{"compound": "cubic ZrNi₄Ga", "space_group": "#216", "method": "BEEF-vdW", "volume of the unit cell [Å³]": 318.3, "number of formula units Z": 4}
{"compound": "tetragonal HgZnGeSe₄", "space_group": "#82", "method": "r²SCAN+rVV10", "unit-cell volume (14 atoms) [Å³]": 350.3, "volume per atom [Å³]": 25.02}
{"compound": "Si2Br", "space_group": "R-3m", "method": "rev-vdW-DF2", "volume of the unit cell (hexagonal axes) [Å³]": 444.6, "number of formula units Z": 6}
{"compound": "orthorhombic Ni₄As₃Sb", "space_group": "#25", "method": "SevenNet-l3i5 (machine-learned potential)", "conventional cell volume [Å³]": 122.2, "number of formula units Z": 1}
{"compound": "Pd2RhAl", "space_group": "P4/mmm", "method": "r²SCAN-L", "unit cell volume (4 atoms) [Å³]": 57.91}
{"compound": "orthorhombic ordered Sn₁.₅Si₁.₅N₄", "space_group": "#44", "method": "HSE", "unit cell volume (28 atoms) [Å³]": 296.2}
{"compound": "tetragonal iron disilicide", "space_group": "#123", "method": "GGA-PBEsol", "volume of the conventional unit cell [Å³]": 37.00, "number of formula units Z": 1}
{"compound": "tetragonal potassium borohydride", "space_group": "#137", "method": "BLYP", "unit cell volume (12 atoms) [Å³]": 157.7}